r2SCAN meta-GGA run on NbCrMo2C2N2 (P-3m1) finished: volume of the conventional unit cell = 159.8 Å³, number of atoms in the cell = 16
PET-OMAD-S (machine-learned potential) run on AgAl3 (C2/c) finished: cell volume V = 260.5 Å³, number of atoms in the cell = 16, volume per atom = 16.28 Å³